First-principles data

r²SCAN shifted to the HSE06 gap run on NaTiF5 (space group No. 15) finished: zero-frequency electronic refractive index = 1.49, optical permittivity ε_opt = 2.21, refractive index at 589 nm = 1.50, zero-frequency electronic birefringence Δn(0) = 0.112, 589 nm birefringence = 0.121, Abbe number V_d = 45